{"compound": "B3PS6", "space_group": "R3", "method": "r²SCAN+rVV10", "density [g/cm³]": 1.72, "cohesive energy [eV/atom]": 4.45}
{"compound": "CrNi", "space_group": "P4/mmm", "method": "DFT (PBE)", "density [g/cm³]": 8.01, "energy above competing phases [meV/atom]": 34, "cohesive energy [eV/atom]": 4.43, "states at Fermi level [per eV per atom]": 1.32}
{"compound": "hexagonal SrP", "space_group": "P6̄2m", "method": "r²SCAN+rVV10", "density [g/cm³]": 3.50, "energy above competing phases [meV/atom]": -19, "cohesive energy [eV/atom]": 4.00}
{"compound": "CuZnSn3P5", "space_group": "P21", "method": "r²SCAN+rVV10", "density [g/cm³]": 4.75, "energy above competing phases [meV/atom]": 15, "cohesive energy [eV/atom]": 3.56}
{"compound": "orthorhombic Fe₅Co₂P", "space_group": "Cmcm", "method": "DFT (r2SCAN)", "density [g/cm³]": 7.64, "energy above competing phases [meV/atom]": 109, "cohesive energy [eV/atom]": 4.66, "states at Fermi level [per eV per atom]": 0.50}
{"compound": "orthorhombic RbNb₂O₄", "space_group": "Cmm2", "method": "DFT (r2SCAN)", "density [g/cm³]": 5.22, "cohesive energy [eV/atom]": 6.14, "states at Fermi level [per eV per atom]": 0.335}
{"compound": "Ti6PdSb2", "space_group": "P-62m", "method": "DFT (PBEsol)", "density [g/cm³]": 6.69, "states at Fermi level [per eV per atom]": 0.80}
{"compound": "trigonal Si₉H", "space_group": "P3̄m1", "method": "DFT (PBE)", "density [g/cm³]": 2.07, "energy above competing phases [meV/atom]": 17, "cohesive energy [eV/atom]": 4.31}
{"compound": "MnFeO3", "space_group": "P-1", "method": "r²SCAN+U+rVV10", "density [g/cm³]": 5.21, "energy above competing phases [meV/atom]": 18, "experiment": "MnFeO3 (bixbyite, Ia-3): density 4.945 g/cm³"}
{"compound": "K2PdBr5", "space_group": "P4/mmm", "method": "r²SCAN+rVV10", "density [g/cm³]": 3.71, "energy above competing phases [meV/atom]": 25, "cohesive energy [eV/atom]": 2.89, "states at Fermi level [per eV per atom]": 0.14}
{"compound": "monoclinic LiN₃", "space_group": "C2/m", "method": "r²SCAN+rVV10", "density [g/cm³]": 1.95, "energy above competing phases [meV/atom]": 51, "cohesive energy [eV/atom]": 4.22, "experiment": "density 1.83 g/cm³ (monoclinic)"}
{"compound": "hexagonal Y₃Sc₃RuTe₂", "space_group": "P6̄2m", "method": "DFT (PBE)", "density [g/cm³]": 5.67, "energy above competing phases [meV/atom]": -24, "cohesive energy [eV/atom]": 4.85, "states at Fermi level [per eV per atom]": 1.12}
{"compound": "monoclinic Rb₂ThO₃", "space_group": "C2/m", "method": "DFT (r2SCAN)", "density [g/cm³]": 6.16, "energy above competing phases [meV/atom]": -72, "cohesive energy [eV/atom]": 5.41, "experiment": "Rb2ThO3 (rhombohedral): density 6.2 g/cm³ (experimental density)"}
{"compound": "Ba2TlSn4Bi", "space_group": "R-3m", "method": "r²SCAN+rVV10", "density [g/cm³]": 7.21, "energy above competing phases [meV/atom]": 58, "cohesive energy [eV/atom]": 3.41, "states at Fermi level [per eV per atom]": 0.51}
{"compound": "Yb3TlC", "space_group": "Pm-3m", "method": "DFT (r2SCAN)", "density [g/cm³]": 10.48, "energy above competing phases [meV/atom]": 38, "cohesive energy [eV/atom]": 3.49, "states at Fermi level [per eV per atom]": 2.25}
{"compound": "Ni2BeAl", "space_group": "Fm-3m", "method": "DFT (r2SCAN)", "density [g/cm³]": 6.15, "cohesive energy [eV/atom]": 4.68, "states at Fermi level [per eV per atom]": 0.51}
{"compound": "RhPd2PtZn4", "space_group": "I4/mmm", "method": "DFT (r2SCAN)", "density [g/cm³]": 11.66, "energy above competing phases [meV/atom]": -8, "cohesive energy [eV/atom]": 3.75, "states at Fermi level [per eV per atom]": 0.19}
{"compound": "tetragonal YOBr", "space_group": "P4/nmm", "method": "r²SCAN+D4", "density [g/cm³]": 5.00, "energy above competing phases [meV/atom]": -98}
{"compound": "BaTa2O6", "space_group": "Imma", "method": "DFT (PBE)", "density [g/cm³]": 6.56, "energy above competing phases [meV/atom]": 106, "cohesive energy [eV/atom]": 7.01, "experiment": "BaTa2O6 (hexagonal, P6/mmm): density 7.65 g/cm³ (experimental density)"}
{"compound": "tetragonal Rb₂AgBiBr₆", "space_group": "I4/m", "method": "r²SCAN+rVV10", "density [g/cm³]": 4.74, "energy above competing phases [meV/atom]": 3, "cohesive energy [eV/atom]": 2.88}
{"compound": "orthorhombic TlMn₃O₆", "space_group": "Cmcm", "method": "DFT (r2SCAN)", "density [g/cm³]": 5.35, "energy above competing phases [meV/atom]": 17, "cohesive energy [eV/atom]": 4.73}
{"compound": "L12 Fe₃Ge", "method": "DFT (r2SCAN)", "density [g/cm³]": 8.11, "energy above competing phases [meV/atom]": -27, "cohesive energy [eV/atom]": 4.54, "states at Fermi level [per eV per atom]": 0.35}
{"compound": "K2PdTeO5", "space_group": "Cmcm", "method": "DFT (r2SCAN)", "density [g/cm³]": 4.95, "energy above competing phases [meV/atom]": -5, "cohesive energy [eV/atom]": 3.82}
{"compound": "Sr₂ZnGe₂O₇ melilite", "method": "DFT (r2SCAN)", "density [g/cm³]": 4.67, "energy above competing phases [meV/atom]": -19, "cohesive energy [eV/atom]": 5.12}